We ran DFT-r2SCAN on Zr₃Ir₂RhAl₃ intermetallic (P-62m) and found that its calculated energy gap is 0.0 eV.
When Ba₃Be₃As₂PH₃ (R3) is calculated with r2SCAN+D3(BJ), the calculated energy gap is 1.7 eV.
We ran DFT (LDA) on a (100) slab of Cu₇GaSi₂ (copper gallium silicide) (I4/mmm) (7.9 Å thick film) and found that its calculated energy gap is 0.0 eV.
When MgRu2O6 (P42/mnm) is calculated with DFT-r2SCAN, the calculated energy gap is 0.2 eV.
We ran DFT-HSE06 on a statistically disordered mixed crystal of La₃Ir₀.₅Ta₀.₅O₇ (Cmcm) and found that its calculated energy gap is 1.6 eV.
We ran DFT-HSE06 on PbTi₂O₆ (lead titanium oxide) (C2/m) and found that its calculated energy gap is 2.4 eV.
We ran DFT-HSE06 on CsLiLa₂S₄ (cesium lithium lanthanum sulfide) (Cmcm) and found that its calculated energy gap is 2.8 eV.
When ordered Zr₀.₅Ti₀.₅S₂ (P-3m1) (under biaxial strain of -0.75% in the (0001) plane) is calculated with HSE06+D3(BJ), the calculated energy gap is 1.0 eV.